At the PET-OMat-S (machine-learned potential) level, tetragonal La₂TiScO₆ [P4/mmm] shows a unit cell volume (10 atoms) of 129.7 Å³.

At the r²SCAN+rVV10 level, tetragonal LaBiS [I4/mmm] shows a unit cell volume of 333.5 Å³ and a number of atoms in the cell of 12.

At the r²SCAN+rVV10 level, tetragonal PtBi₂ [I4/mmm] shows a unit cell volume of 149.5 Å³ and a number of atoms in the cell of 6.

According to r2SCAN, monoclinic GeSi₄C [Cm] has a unit cell volume (Z = 2) of 205.7 Å³.

At the vdW-DF2 level, Ta2NbN3 [P-6] shows a unit cell volume of 73.82 Å³ and a number of atoms in the cell of 6.

At the PBEsol level, beta-Nb2N [P-31m] shows a unit cell volume of 118.8 Å³ and a number of formula units Z of 3.

At the r²SCAN+rVV10 level, monoclinic Ca₂Ge₃O₈ [C2/m] shows a unit cell volume of 300.0 Å³ and a number of formula units Z of 2.

At the r2SCAN level, tetragonal Cs₂SrH₄ [I4/mmm] shows a unit cell volume (Z = 2) of 367.3 Å³ and a volume per atom of 26.24 Å³.

At the vdW-DF3-opt1 level, Ga2S3 [Cmc21] shows a unit cell volume of 397.0 Å³ and a number of atoms in the cell of 20.

At the LDA level, cubic ZnCd₃O₄ [Pm3̄m] shows a unit cell volume of 95.20 Å³ and a number of formula units Z of 1.

According to r2SCAN, SnBr2 [Pmn21] has a unit cell volume (Z = 2) of 214.4 Å³ and a volume per atom of 35.73 Å³.

According to PBEsol, cubic Co₃Ge [Pm3̄m] has a unit cell volume (Z = 1) of 43.36 Å³ and a volume per atom of 10.84 Å³.

According to PBEsol, tetragonal FeRh₄In₅ [P4/mmm] has a unit cell volume (10 atoms) of 161.0 Å³.

At the PBEsol level, tetragonal SnSiO₄ [I4₁md] shows a unit cell volume of 241.0 Å³ and a number of atoms in the cell of 24.

According to r²SCAN+rVV10, monoclinic Rb₃Ce₂NdSe₆ [C2/m] has a unit cell volume of 784.3 Å³ and a number of atoms in the cell of 24.

According to r2SCAN, rhombohedral NaIBr₂ [R3̄m] has a unit cell volume (hexagonal axes) of 446.5 Å³, a number of formula units Z of 3 and a volume per atom of 37.21 Å³.